Simulation summary

r²SCAN+U run on VICl2 in P-1 finished: unit-cell volume (8 atoms) = 240.6 Å³
r2SCAN run on Ba2H3NO6 in P-62m finished: unit-cell volume (12 atoms) = 158.2 Å³
r2SCAN run on SiGe5N8 in Pm finished: unit-cell volume = 168.2 Å³, number of atoms in the cell = 14
r²SCAN+rVV10 run on ScMoCo2SiAs in Pmn21 finished: unit-cell volume (12 atoms) = 161.0 Å³
r2SCAN run on LaCO in C2/m finished: unit-cell volume = 207.6 Å³, number of formula units Z = 4
r2SCAN run on Er4WN4 in P4/nmm finished: unit-cell volume (Z = 2) = 256.3 Å³
PET-OMat-S (machine-learned potential) run on MnCN2 in P63/mmc (remark: not the ground state) finished: unit-cell volume = 93.41 Å³, number of atoms in the cell = 8, volume per atom = 11.68 Å³
PBEsol run on Cu2InO4 in I41/a (remark: doubtful) finished: unit-cell volume (28 atoms) = 288.1 Å³, volume per atom = 10.29 Å³
r2SCAN run on MgGa6Al3 in P21/m finished: unit-cell volume = 344.0 Å³, number of formula units Z = 2
PBEsol run on Ga5SbN4As2 in P3m1 finished: unit-cell volume = 181.5 Å³, number of atoms in the cell = 12, volume per atom = 15.13 Å³
r2SCAN run on AgBiO3 in C2/m finished: unit-cell volume = 305.9 Å³, number of atoms in the cell = 20
r2SCAN run on FePt5 in C2/m finished: unit-cell volume = 179.0 Å³, number of formula units Z = 2